Simulation summary

## B6N3AsP2 [Cm]
GFN1-xTB (tight binding) results
unit cell volume: 216.4 Å³
number of formula units Z: 2

## Ti₂MnO₆ [Fddd]
r²SCAN+U results
unit cell volume (Z = 8): 794.2 Å³

## Sr2Ca2Bi2S [Fmmm]
DFT (PBEsol) results
unit cell volume (Z = 4): 923.6 Å³
volume per atom: 32.99 Å³

## PbTiO3 [P4mm]
DFT (PBEsol) results
unit cell volume (5 atoms): 63.21 Å³

## Al₂ZnTa [P4/mmm]
DFT (PBEsol) results
unit cell volume: 60.71 Å³
number of atoms in the cell: 4

## Bi₂In₄Sr [C2/m]
r2SCAN meta-GGA results
unit cell volume: 421.6 Å³
number of atoms in the cell: 14
volume per atom: 30.12 Å³

## NbRuCa₂O₆ [I4/m]
DFT (PBE) results
unit cell volume (Z = 2): 242.2 Å³
volume per atom: 12.11 Å³

## GaY₂SiI₂ [P3m1]
r²SCAN+rVV10 results
unit cell volume (6 atoms): 166.9 Å³
volume per atom: 27.82 Å³

## C₂₈H₂₆N₄S₄ [P-1]
r²SCAN+D3(BJ) results
unit cell volume: 629.2 Å³
number of atoms in the cell: 62

## BeBiCl₅ [P2₁/c]
r²SCAN+rVV10 results
unit cell volume: 730.0 Å³
number of atoms in the cell: 28

## MnRh₂Ba₃O₉ [P6₃/mmc]
PBE+U results
unit cell volume (Z = 2): 421.5 Å³
volume per atom: 14.05 Å³

## hcp Rh [P63/mmc]
r2SCAN meta-GGA results
unit cell volume (2 atoms): 27.63 Å³

## CsLi2Bi [Pmmn]
DFT (PBEsol) results
unit cell volume (Z = 2): 259.7 Å³
volume per atom: 32.47 Å³

## Ca(SCN)2 [C2/m]
r2SCAN meta-GGA results
unit cell volume: 256.6 Å³
number of atoms in the cell: 14

## Li2O [P42/mnm]
PET-OMat-S (machine-learned potential) results
unit cell volume (6 atoms): 57.72 Å³

## Gd2S3-type Y2O3 [Pnma]
r2SCAN meta-GGA results
unit cell volume (Z = 4): 256.0 Å³

## Ni₈U [I4/mmm]
r2SCAN meta-GGA results
unit cell volume (18 atoms): 209.5 Å³
volume per atom: 11.64 Å³

## TiHf₃Se₈ [P1]
SevenNet-0+D3(BJ) (machine-learned potential) results
unit cell volume (12 atoms): 259.2 Å³

## ScNb3Co8 [R3m]
MACE-MPA-0 (machine-learned potential) results
unit cell volume (hexagonal axes, 36 atoms): 468.0 Å³

## BaRh2B2 [I4/mmm]
DFT (PBE) results
unit cell volume (10 atoms): 176.5 Å³
volume per atom: 17.65 Å³

## Re3Ru5 [P-6m2]
DFT (PBEsol) results
unit cell volume (Z = 1): 110.2 Å³

## HgMgAsBr [R3m]
PET-OMat-S (machine-learned potential) results
unit cell volume (hexagonal axes): 381.0 Å³
number of atoms in the cell: 12
volume per atom: 31.75 Å³

## Cr₃GeN [Cmcm]
r2SCAN meta-GGA results
unit cell volume: 246.2 Å³
number of formula units Z: 4

## zincblende InAs
MACE-MPA-0 (machine-learned potential) results
unit cell volume: 237.8 Å³
number of atoms in the cell: 8
volume per atom: 29.72 Å³

## MnHfAs [P4/nmm]
r2SCAN meta-GGA results
unit cell volume (Z = 2): 94.86 Å³
volume per atom: 15.81 Å³

## MgMoZrC [P6₃mc]
DFT (PBEsol) results
unit cell volume (Z = 2): 129.4 Å³

## HgMg₃S₃Se [Amm2]
PET-OMat-S (machine-learned potential) results
unit cell volume: 399.1 Å³
number of formula units Z: 2

## Cd2HgTe3 [I-4m2]
PET-OMat-S (machine-learned potential) results
unit cell volume (12 atoms): 439.0 Å³

## Ga₃ScC₃ [P-6m2]
r2SCAN meta-GGA results
unit cell volume (7 atoms): 97.59 Å³

## Zr₂Hf₃S₁₀ [C2/m]
MACE-MPA-0+D3(BJ) (machine-learned potential) results
unit cell volume: 652.1 Å³
number of formula units Z: 2
volume per atom: 21.74 Å³

## orthorhombic ZnSnN2 [Pna21]
r2SCAN meta-GGA results
unit cell volume (16 atoms): 215.8 Å³
volume per atom: 13.49 Å³

## Rb₃HClF [P2₁/m]
r²SCAN+rVV10 results
unit cell volume: 336.7 Å³
number of formula units Z: 2